Calculated properties

CaPO3F (Cc, no. 9) | r²SCAN | net moment 0.00 μB/atom
Be2Li2O3 (C2/m, no. 12) | PBEsol | electronic permittivity 2.87 | lowest optical vibration at Γ 217 cm⁻¹ | highest vibration at Γ, with the longitudinal shift 1047 cm⁻¹ | polar coupling factor 1/ε∞ − 1/ε0 0.247